Computed values

## MnFe₃ in #123
MACE-MPA-0 (machine-learned potential) results
formation enthalpy: 0.06 eV/atom

## Cu₄Zn₂SiGeS₄Te₄ in #38
PET-MAD-S 1.6 (machine-learned potential) results
formation enthalpy: -0.39 eV/atom